compound; space group; functional; result
Sc5Zr5Bi6; Amm2; r²SCAN; "energy above hull 35 meV/atom; cohesive energy 4.48 eV/atom; states at Fermi level 0.54 per eV per atom; unenhanced Sommerfeld coefficient 20.5 mJ/(mol K²); density 8.29 g/cm³; formation energy with spin-orbit coupling -0.548 eV/atom"
ScPd3In2; P-3m1; r²SCAN; "energy above hull 4 meV/atom; cohesive energy 4.30 eV/atom; states at Fermi level 0.43 per eV per atom; unenhanced Sommerfeld coefficient 6.06 mJ/(mol K²); density 9.43 g/cm³"
Ti2W; P-3m1; r²SCAN; "energy above hull 46 meV/atom; cohesive energy 5.77 eV/atom; states at Fermi level 1.02 per eV per atom; unenhanced Sommerfeld coefficient 7.23 mJ/(mol K²); density 9.47 g/cm³; formation energy with spin-orbit coupling 0.021 eV/atom"
Pd3PtGe; C2/m; r²SCAN; "energy above hull 81 meV/atom; cohesive energy 4.64 eV/atom; states at Fermi level 0.46 per eV per atom; unenhanced Sommerfeld coefficient 5.45 mJ/(mol K²); density 12.85 g/cm³; formation energy with spin-orbit coupling -0.260 eV/atom"
Ti6VGa5; P2/m; r²SCAN; "energy above hull 48 meV/atom; cohesive energy 4.37 eV/atom; states at Fermi level 0.52 per eV per atom; unenhanced Sommerfeld coefficient 14.6 mJ/(mol K²); density 6.08 g/cm³"
Ti4NbSiSb2; I4/mcm; r²SCAN; "energy above hull 24 meV/atom; cohesive energy 5.00 eV/atom; states at Fermi level 0.77 per eV per atom; unenhanced Sommerfeld coefficient 14.48 mJ/(mol K²); density 6.59 g/cm³; formation energy with spin-orbit coupling -0.637 eV/atom"
Fe2Rh5ZnB2; P4/mbm; r²SCAN; "energy above hull 30 meV/atom; cohesive energy 5.40 eV/atom; states at Fermi level 0.35 per eV per atom; unenhanced Sommerfeld coefficient 8.2 mJ/(mol K²); density 9.72 g/cm³"
FrHg2F7; Cmmm; r²SCAN+rVV10; "energy above hull 29 meV/atom; states at Fermi level 0.24 per eV per atom; unenhanced Sommerfeld coefficient 5.7 mJ/(mol K²); density 6.93 g/cm³; formation energy with spin-orbit coupling -1.672 eV/atom"
La4NiAg; P21/m; r²SCAN; "energy above hull 27 meV/atom; cohesive energy 4.05 eV/atom; states at Fermi level 0.79 per eV per atom; unenhanced Sommerfeld coefficient 11.22 mJ/(mol K²); density 6.60 g/cm³"
Hf3V4P4; Immm; r²SCAN; "energy above hull 90 meV/atom; cohesive energy 5.72 eV/atom; states at Fermi level 0.59 per eV per atom; unenhanced Sommerfeld coefficient 15.2 mJ/(mol K²); density 8.84 g/cm³; formation energy with spin-orbit coupling -1.054 eV/atom"
Ti11Ni4; P42/mnm; r²SCAN; "energy above hull 5 meV/atom; cohesive energy 4.89 eV/atom; states at Fermi level 0.86 per eV per atom; unenhanced Sommerfeld coefficient 30.6 mJ/(mol K²); density 5.69 g/cm³"
Ni2CoTe4; Imma; r²SCAN; "energy above hull 0.0 meV/atom; cohesive energy 3.51 eV/atom; states at Fermi level 0.40 per eV per atom; unenhanced Sommerfeld coefficient 6.58 mJ/(mol K²); density 7.65 g/cm³; formation energy with spin-orbit coupling -0.203 eV/atom"
VMnFe14; Cmmm; r²SCAN; "energy above hull 32 meV/atom; cohesive energy 4.58 eV/atom; states at Fermi level 0.64 per eV per atom; unenhanced Sommerfeld coefficient 24.2 mJ/(mol K²); density 7.71 g/cm³"
Y2Zn3Ga5; Ibam; r²SCAN; "energy above hull 23 meV/atom; cohesive energy 3.17 eV/atom; states at Fermi level 0.24 per eV per atom; unenhanced Sommerfeld coefficient 5.6 mJ/(mol K²); density 6.63 g/cm³"
V12Pt3Ga; Pmmm; r²SCAN; "energy above hull 0.0 meV/atom; cohesive energy 5.19 eV/atom; states at Fermi level 0.94 per eV per atom; unenhanced Sommerfeld coefficient 35.5 mJ/(mol K²); density 9.59 g/cm³; formation energy with spin-orbit coupling -0.450 eV/atom"
CrMn2Fe5; I4/mmm; r²SCAN; "energy above hull 163 meV/atom; cohesive energy 4.00 eV/atom; states at Fermi level 0.78 per eV per atom; unenhanced Sommerfeld coefficient 14.72 mJ/(mol K²); density 7.43 g/cm³"
InTaI6; C2/m; r²SCAN+rVV10; "energy above hull 78 meV/atom; cohesive energy 2.96 eV/atom; states at Fermi level 0.04 per eV per atom; unenhanced Sommerfeld coefficient 0.80 mJ/(mol K²); density 5.50 g/cm³; formation energy with spin-orbit coupling -0.490 eV/atom"
La2Rh4As3P; P-4m2; r²SCAN; "energy above hull 43 meV/atom; cohesive energy 5.27 eV/atom; states at Fermi level 0.54 per eV per atom; unenhanced Sommerfeld coefficient 12.8 mJ/(mol K²); density 8.60 g/cm³"
Ti5NiRh4; P4/mmm; r²SCAN; "energy above hull 50 meV/atom; cohesive energy 5.67 eV/atom; states at Fermi level 1.10 per eV per atom; unenhanced Sommerfeld coefficient 25.9 mJ/(mol K²); density 8.13 g/cm³"
La2FePtN; P4/mmm; r²SCAN; "energy above hull 127 meV/atom; cohesive energy 5.59 eV/atom; states at Fermi level 0.54 per eV per atom; unenhanced Sommerfeld coefficient 6.35 mJ/(mol K²); density 8.92 g/cm³; formation energy with spin-orbit coupling -0.980 eV/atom"
Zr6CoZn; I4/mmm; r²SCAN; "energy above hull 43 meV/atom; cohesive energy 5.16 eV/atom; states at Fermi level 0.81 per eV per atom; unenhanced Sommerfeld coefficient 15.28 mJ/(mol K²); density 6.82 g/cm³"
CuGa8; I4/mmm; r²SCAN; "energy above hull 161 meV/atom; cohesive energy 2.83 eV/atom; states at Fermi level 0.30 per eV per atom; unenhanced Sommerfeld coefficient 6.39 mJ/(mol K²); density 6.87 g/cm³"
Ag3ZnIn; P-1; r²SCAN; "energy above hull 36 meV/atom; cohesive energy 2.51 eV/atom; states at Fermi level 0.23 per eV per atom; unenhanced Sommerfeld coefficient 2.65 mJ/(mol K²); density 9.45 g/cm³"
Rh2PtAl3; P4/mmm; r²SCAN; "energy above hull 56 meV/atom; cohesive energy 5.65 eV/atom; states at Fermi level 0.48 per eV per atom; unenhanced Sommerfeld coefficient 6.72 mJ/(mol K²); density 9.79 g/cm³; formation energy with spin-orbit coupling -1.079 eV/atom"